1. V₆Mo₅Rh (#71): r2SCAN ε′(633 nm) -6.5, imaginary part of the dielectric constant at a wavelength of 633 nm 31